Calculated properties

Calculations on Cu<sub>2</sub>MgSiO<sub>4</sub> (space group C2/m, monoclinic) with SevenNet-l3i5 (machine-learned potential) yield a shear modulus (VRH average) of 66.15 GPa, a Young's modulus E in the Hill approximation of 172.0 GPa, a Hill-averaged Poisson ratio of 0.300, an isotropic aggregate V<sub>P</sub> of 6.944 km/s, a polycrystalline shear wave velocity of 3.712 km/s and a θ<sub>D</sub>^el of 563.2 K.